Calculations on R-3m KErS2(10-11) on I-42d CuGaS2(110) with r2SCAN+rVV10 yield an interfacial work of separation of 0.382 J m-2, a d<sub>min</sub> (film–substrate) of 2.29 Å and an interfacial dipole shift of -1.45 eV.

With r2SCAN+rVV10, we obtain for Pd(001) on IrO2(100) (rutile structure) an interfacial work of separation of 2.51 J m-2, a work of adhesion W<sub>ad</sub> (at most 2γ_metal) of 2.51 J m-2, an equilibrium contact angle of 79 deg and an interface spacing of 1.49 Å.

Calculations on hexagonal ruthenium(0001) grown on cubic ZrRu(111) with r2SCAN+rVV10 yield an interfacial work of separation of 4.54 J m-2, a d<sub>min</sub> (film–substrate) of 2.54 Å and a work function difference (film minus the substrate) of 1.09 eV.

With r2SCAN+rVV10, we obtain for full-Heusler Co<sub>2</sub>FeGa(110) grown on full-Heusler Co<sub>2</sub>FeAl(110) an interfacial work of separation of 5.39 J m-2, a d<sub>min</sub> (film–substrate) of 2.45 Å and a work function difference (film minus the substrate) of -0.131 eV.

With r2SCAN+rVV10, we obtain for orthorhombic Sr<sub>2</sub>Sn(100) grown on orthorhombic SrCaSn(100), lattice match 2 an interfacial work of separation of 1.38 J m-2, a d<sub>min</sub> (film–substrate) of 3.32 Å and an interfacial dipole shift of -0.267 eV.

With r2SCAN+rVV10, we obtain for trigonal MgO<sub>2</sub>H<sub>2</sub>(0001) grown on scheelite-type CaZnF<sub>4</sub>(101) an interfacial work of separation of 0.761 J m-2, a d<sub>min</sub> (film–substrate) of 1.59 Å and an interfacial dipole shift of -1.56 eV.

Calculations on CuAu-type NbIr(101) grown on tetragonal tellurium dioxide (101) with r2SCAN+rVV10 (remark: this method failed a lab check: work of separation) yield an interfacial work of separation of 2.83 J m-2.

With r2SCAN+rVV10, we obtain for hexagonal molybdenum monocarbide (10-10) grown on rutile-type iridium oxide (110) an interfacial work of separation of 2.49 J m-2, a d<sub>min</sub> (film–substrate) of 1.39 Å and a work function difference (film minus the substrate) of -0.56 eV.

Calculations on rhombohedral barium hexafluoronickelate(IV) (10-10) grown on m-LaVO<sub>4</sub>(001) with r2SCAN+rVV10 yield an interfacial work of separation of 0.817 J m-2, a d<sub>min</sub> (film–substrate) of 2.63 Å and an interfacial dipole shift of -0.0559 eV.

Calculations on monoclinic copper germanium sulfide (010) grown on cubic copper(I) chloride (110) with r2SCAN+rVV10 yield an interfacial work of separation of 0.77 J m-2, a d<sub>min</sub> (film–substrate) of 2.18 Å and an interfacial dipole shift of 0.36 eV.

With r2SCAN+rVV10, we obtain for orthorhombic germanium monosulfide (001) grown on tetragonal HgCdTe<sub>2</sub>(112) [zincblende (110)] an interfacial work of separation of 0.21 J m-2, a d<sub>min</sub> (film–substrate) of 2.71 Å and an interfacial dipole shift of 0.20 eV.

With r2SCAN+rVV10, we obtain for face-centered cubic aluminum(111) grown on orthorhombic palladium tetrafluoride (100) (remark: this method failed a lab check: work of separation) an interfacial work of separation of 2.55 J m-2.

Calculations on hexagonal tungsten mononitride (0001) grown on tetragonal titanium diantimonide (110), lattice match 2 with r2SCAN+rVV10 yield an interfacial work of separation of 3.87 J m-2, a d<sub>min</sub> (film–substrate) of 2.72 Å and a work function difference (film minus the substrate) of 0.596 eV.

With r2SCAN+rVV10, we obtain for Fm-3m CaF2(111) on P63/mmc MoTe2(0001) an interfacial work of separation of 0.260 J m-2, a d<sub>min</sub> (film–substrate) of 3.19 Å and an interfacial dipole shift of 0.0914 eV.

Calculations on P42/mnm MoO2(100) on R-3m CuInO2(11-20) with r2SCAN+rVV10 (remark: this method failed a lab check: work of separation) yield an interfacial work of separation of 1.18 J m-2.

Calculations on bcc cesium(110) grown on monoclinic molybdenum ditelluride (001) with r2SCAN+rVV10 yield an interfacial work of separation of 0.773 J m-2, a d<sub>min</sub> (film–substrate) of 3.60 Å and a work function difference (film minus the substrate) of -2.63 eV.